Computed values

When B2O3-I (calculated at 300 K) is calculated with DFT-r2SCAN, the frequency at 50% cumulative lattice thermal conductivity for 100 nm grains is 140 cm⁻¹ and the frequency at 90% cumulative lattice thermal conductivity for 100 nm grains is 563 cm⁻¹.